First-principles data

FeNb [R$\bar{3}$m, no. 166]
functional: r2SCAN
energy above hull: 5 meV/atom
cohesive energy: 5.57 eV/atom
states at Fermi level: 0.76 per eV per atom
unenhanced Sommerfeld coefficient: 3.60 mJ/(mol K²)
density: 8.37 g/cm³

Ag$_6$Al$_5$Mg [Cmmm, no. 65]
functional: r2SCAN
energy above hull: 63 meV/atom
cohesive energy: 3.09 eV/atom
states at Fermi level: 0.28 per eV per atom
unenhanced Sommerfeld coefficient: 7.9 mJ/(mol K²)
density: 6.72 g/cm³

Ga$_3$NiY$_2$ [Cm, no. 8]
functional: r2SCAN
energy above hull: 33 meV/atom
cohesive energy: 4.27 eV/atom
states at Fermi level: 0.39 per eV per atom
unenhanced Sommerfeld coefficient: 5.52 mJ/(mol K²)
density: 6.48 g/cm³

Ag$_2$AuF$_6$ [P2$_1$/c, no. 14]
functional: r2SCAN
energy above hull: 62 meV/atom
cohesive energy: 2.84 eV/atom
states at Fermi level: 0.15 per eV per atom
unenhanced Sommerfeld coefficient: 3.15 mJ/(mol K²)
density: 6.48 g/cm³
formation energy with spin-orbit coupling: -1.254 eV/atom

AuRh$_6$Zn$_5$ [Immm, no. 71]
functional: r2SCAN
energy above hull: 68 meV/atom
cohesive energy: 3.92 eV/atom
states at Fermi level: 0.78 per eV per atom
unenhanced Sommerfeld coefficient: 22.1 mJ/(mol K²)
density: 11.48 g/cm³
formation energy with spin-orbit coupling: -0.307 eV/atom

MgPtAu2 [I-4m2]
functional: r2SCAN
energy above hull: 45 meV/atom
cohesive energy: 4.03 eV/atom
states at Fermi level: 0.23 per eV per atom
unenhanced Sommerfeld coefficient: 2.16 mJ/(mol K²)
density: 15.4 g/cm³
formation energy with spin-orbit coupling: -0.469 eV/atom

NbRu$_4$Ti$_5$ [P4/mmm, no. 123]
functional: r2SCAN
energy above hull: 16 meV/atom
cohesive energy: 6.17 eV/atom
states at Fermi level: 0.49 per eV per atom
unenhanced Sommerfeld coefficient: 11.7 mJ/(mol K²)
density: 8.14 g/cm³

NiPdGe [P4/nmm]
functional: r2SCAN
energy above hull: 0.0 meV/atom
cohesive energy: 4.65 eV/atom
states at Fermi level: 0.15 per eV per atom
unenhanced Sommerfeld coefficient: 1.08 mJ/(mol K²)
density: 9.75 g/cm³
observed: density 9.74 g/cm³ (PbFCl type, X-ray density, X-ray diffraction)

Cu$_7$Ni$_4$Rh [P$\bar{1}$, no. 2]
functional: r2SCAN
energy above hull: 60 meV/atom
cohesive energy: 4.22 eV/atom
states at Fermi level: 0.69 per eV per atom
unenhanced Sommerfeld coefficient: 19.6 mJ/(mol K²)
density: 9.54 g/cm³

AlAuCu$_2$ [I4/mmm, no. 139]
functional: r2SCAN
energy above hull: 0.0 meV/atom
cohesive energy: 3.94 eV/atom
states at Fermi level: 0.27 per eV per atom
unenhanced Sommerfeld coefficient: 2.52 mJ/(mol K²)
density: 10.72 g/cm³
formation energy with spin-orbit coupling: -0.258 eV/atom

Ga$_6$Ir$_4$Sr [P$\bar{6}$m2, no. 187]
functional: r2SCAN
energy above hull: 67 meV/atom
cohesive energy: 4.82 eV/atom
states at Fermi level: 0.31 per eV per atom
unenhanced Sommerfeld coefficient: 8.0 mJ/(mol K²)
density: 11.43 g/cm³
formation energy with spin-orbit coupling: -0.505 eV/atom

AuBi$_2$In$_6$ [P2/m, no. 10]
functional: r2SCAN+rVV10
energy above hull: 73 meV/atom
cohesive energy: 2.80 eV/atom
states at Fermi level: 0.36 per eV per atom
unenhanced Sommerfeld coefficient: 7.74 mJ/(mol K²)
density: 8.42 g/cm³
formation energy with spin-orbit coupling: -0.043 eV/atom